r2SCAN with HSE06 band edges predicts that v_Mg in Mg₆SeS₅ (C2/m) (Wyckoff position 8j (0.24, 0.33, 0.75), chemical potential limit giving the lowest defect formation energy) has a defect formation energy at the valence band maximum (q = +2) of 0.94 eV, a defect formation energy at the valence band maximum (q = +1) of 2.44 eV, a defect formation energy at the valence band maximum (q = 0) of 2.63 eV, a defect formation energy at the valence band maximum (q = -1) of 3.05 eV and a defect formation energy at the valence band maximum (q = -2) of 3.99 eV. r2SCAN with HSE06 band edges gives v_Zn in α-ZnSO₄ (at the allowed chemical potentials that minimize its formation energy) (remark: By its imaginary polar vibration the perfect crystal would distort at 0 K, and these numbers are for the undistorted form) a defect formation energy at the valence band maximum (q = +2) of 2.44 eV, a defect formation energy at the valence band maximum (q = -1) of 3.84 eV and a defect formation energy at the valence band maximum (q = -2) of 5.77 eV. r2SCAN with HSE06 band edges predicts that Na_Zn in ZnInGaO₄ (R3m) (at the allowed chemical potentials that minimize its formation energy) (remark: further charges may be stable) has a defect formation energy at the valence band maximum (q = +1) of 2.55 eV, a defect formation energy at the valence band maximum (q = 0) of 2.34 eV and a defect formation energy at the valence band maximum (q = -1) of 3.21 eV. r2SCAN with HSE06 band edges predicts that Ruᵢ in cubic Dy₂O₃ (at the allowed chemical potentials that minimize its formation energy) (remark: further charges may be stable) has a defect formation energy at the valence band maximum (q = -2) of 14.76 eV. r2SCAN+rVV10 with HSE06 band edges gives interstitial In in InBr3 (R-3) (in the growth that favours it most) (remark: further charges may be stable) a defect formation energy at the valence band maximum (q = +3) of -5.10 eV, a defect formation energy at the valence band maximum (q = +2) of -3.36 eV, a defect formation energy at the valence band maximum (q = +1) of -1.52 eV, a defect formation energy at the valence band maximum (q = 0) of 1.71 eV and a defect formation energy at the valence band maximum (q = -1) of 4.87 eV. r2SCAN+rVV10 with HSE06 band edges gives La_Bi in BiSbTe₃ (P2/m) (at the allowed chemical potentials that minimize its formation energy) a defect formation energy at the valence band maximum (q = 0) of 0.73 eV. r2SCAN with HSE06 band edges predicts that Alᵢ in ZnAl₁₀O₁₆ (R3m) (at the allowed chemical potentials that minimize its formation energy) (remark: further charges may be stable) has a defect formation energy at the valence band maximum (q = +3) of -9.73 eV. r2SCAN+rVV10 with HSE06 band edges gives v_Al in defect chalcopyrite ZnAl₂Te₄ (Wyckoff position 2b at (0, 0, 0.5), most favourable chemical potential limit for the defect) (remark: further charges may be stable) a defect formation energy at the valence band maximum (q = +3) of 1.46 eV, a defect formation energy at the valence band maximum (q = +2) of 1.65 eV, a defect formation energy at the valence band maximum (q = +1) of 2.00 eV, a defect formation energy at the valence band maximum (q = 0) of 2.51 eV, a defect formation energy at the valence band maximum (q = -1) of 2.74 eV and a defect formation energy at the valence band maximum (q = -2) of 3.90 eV. r2SCAN with HSE06 band edges gives Hfᵢ in Hf₃GeO₈ (P4̄3m) (at the allowed chemical potentials that minimize its formation energy) a defect formation energy at the valence band maximum (q = +3) of -1.88 eV. r2SCAN+rVV10 with HSE06 band edges predicts that Si_P in Ba₃Sn₂P₄ (P2₁/c) (lattice site 4e (0.47, 0.07, 0.28), growth environment where the defect forms most readily) (remark: further charges may be stable) has a defect formation energy at the valence band maximum (q = 0) of 1.73 eV and a defect formation energy at the valence band maximum (q = -1) of 2.34 eV. r2SCAN with HSE06 band edges gives interstitial S in chalcopyrite CuAlS2 (I-42d) (in the growth that favours it most) (remark: further charges may be stable) a defect formation energy at the valence band maximum (q = 0) of 2.58 eV, a defect formation energy at the valence band maximum (q = -1) of 4.54 eV and a defect formation energy at the valence band maximum (q = -2) of 6.95 eV. r2SCAN with HSE06 band edges predicts that Teᵢ in V₂Te₂O₉ (P2₁/c) (at the allowed chemical potentials that minimize its formation energy) has a defect formation energy at the valence band maximum (q = +4) of -5.50 eV, a defect formation energy at the valence band maximum (q = +3) of -3.63 eV and a defect formation energy at the valence band maximum (q = 0) of 3.21 eV. r2SCAN+rVV10 with HSE06 band edges predicts that Al on Mg's site in Ba2MgBiSb (Cmc21) (in the growth that favours it most) has a defect formation energy at the valence band maximum (q = +1) of -0.27 eV, a defect formation energy at the valence band maximum (q = 0) of 0.91 eV and a defect formation energy at the valence band maximum (q = -1) of 2.27 eV. r2SCAN with HSE06 band edges predicts that B_Zr in ZrO₂ (Pca2₁) (at the allowed chemical potentials that minimize its formation energy) has a defect formation energy at the valence band maximum (q = +1) of 1.97 eV and a defect formation energy at the valence band maximum (q = -1) of 4.30 eV. r2SCAN with HSE06 band edges predicts that N_O in Bi₃InO₆ (R3̄) (Wyckoff position 18f (0.06, 0.2, 0.39), at the chemical potential limit most favorable to the defect) (remark: further charges may be stable) has a defect formation energy at the valence band maximum (q = +2) of 1.61 eV, a defect formation energy at the valence band maximum (q = +1) of 2.37 eV and a defect formation energy at the valence band maximum (q = -1) of 4.25 eV. r2SCAN with HSE06 band edges gives As_P in marcasite-type RuP₂ (at the allowed chemical potentials that minimize its formation energy) a defect formation energy at the valence band maximum (q = +2) of 1.00 eV and a defect formation energy at the valence band maximum (q = 0) of 0.10 eV. r2SCAN with HSE06 band edges predicts that v_Ir in In₇GeIrO₈ (F4̄3m) (at the allowed chemical potentials that minimize its formation energy) has a defect formation energy at the valence band maximum (q = +2) of 0.64 eV, a defect formation energy at the valence band maximum (q = +1) of 0.75 eV and a defect formation energy at the valence band maximum (q = 0) of 2.13 eV. r2SCAN+rVV10 with HSE06 band edges gives Hᵢ in αII-VO(PO₄) (at the allowed chemical potentials that minimize its formation energy) (remark: further charges may be stable) a defect formation energy at the valence band maximum (q = +1) of -1.87 eV and a defect formation energy at the valence band maximum (q = 0) of 0.26 eV. r2SCAN with HSE06 band edges gives interstitial O in H-type La2Si2O7 (P-1) (in the growth that favours it most) a defect formation energy at the valence band maximum (q = 0) of 2.20 eV, a defect formation energy at the valence band maximum (q = -1) of 5.04 eV and a defect formation energy at the valence band maximum (q = -2) of 7.18 eV. r2SCAN with HSE06 band edges predicts that v_K in K₃ErSi₃O₈(OH)₂ (Pnma) (Wyckoff position 8d at (0.14, 0.02, 0.41), chemical potential limit that minimizes the defect formation energy) (remark: further charges may be stable) has a defect formation energy at the valence band maximum (q = 0) of 1.55 eV and a defect formation energy at the valence band maximum (q = -1) of 3.27 eV. r2SCAN with HSE06 band edges predicts that v_Ti in CaTi₂O₅ (Pbam) (lattice site 4e (0, 0, 0.24), growth environment where the defect forms most readily) (remark: further charges may be stable) has a defect formation energy at the valence band maximum (q = +4) of 1.85 eV, a defect formation energy at the valence band maximum (q = +3) of 2.13 eV, a defect formation energy at the valence band maximum (q = +2) of 3.12 eV, a defect formation energy at the valence band maximum (q = +1) of 4.77 eV, a defect formation energy at the valence band maximum (q = 0) of 6.05 eV and a defect formation energy at the valence band maximum (q = -1) of 7.84 eV. r2SCAN with HSE06 band edges gives Oᵢ in Mg₅ZnO₆ (C2/m) (at the allowed chemical potentials that minimize its formation energy) (remark: further charges may be stable) a defect formation energy at the valence band maximum (q = +1) of 2.78 eV, a defect formation energy at the valence band maximum (q = 0) of 3.63 eV, a defect formation energy at the valence band maximum (q = -1) of 8.07 eV and a defect formation energy at the valence band maximum (q = -2) of 12.41 eV. r2SCAN with HSE06 band edges predicts that Hᵢ in trigonal K₂GeF₆ (at the allowed chemical potentials that minimize its formation energy) has a defect formation energy at the valence band maximum (q = +1) of -3.44 eV, a defect formation energy at the valence band maximum (q = 0) of 3.31 eV and a defect formation energy at the valence band maximum (q = -1) of 9.11 eV. r2SCAN with HSE06 band edges predicts that Niᵢ in alpha-Al₂O₃ (at the allowed chemical potentials that minimize its formation energy) has a defect formation energy at the valence band maximum (q = +4) of -4.19 eV, a defect formation energy at the valence band maximum (q = +3) of -3.70 eV, a defect formation energy at the valence band maximum (q = +2) of -2.71 eV, a defect formation energy at the valence band maximum (q = +1) of 1.94 eV, a defect formation energy at the valence band maximum (q = 0) of 7.76 eV and a defect formation energy at the valence band maximum (q = -1) of 15.69 eV.